Q: What does r2SCAN shifted to the HSE06 gap give for Y3AlTiS7 [P63]?
A: The theoretical maximum power conversion efficiency of a 0.5 μm thick solar cell from direct absorption is 28.0 %.